DFT results

Q: What does DFT-PBEsol give for Ag$_2$CrO$_2$ (P$\bar{3}$m1)?
A: The magnetic moment is 2.70 μB/formula unit.

Task: estimate the DFT-HSE06 result for Hg$_2$Ge$_2$AsP$_3$ (C2).
Answer: magnetic moment 0.00 μB/formula unit

Q: What does DFT-r2SCAN give for Na$_2$GeTeO$_6$ (P$\bar{3}$1c)?
A: The magnetic moment is 0.00 μB/formula unit.

Task: estimate the DFT-PBE result for MgNiC (P6$_2$22).
Answer: magnetic moment 0.00 μB/formula unit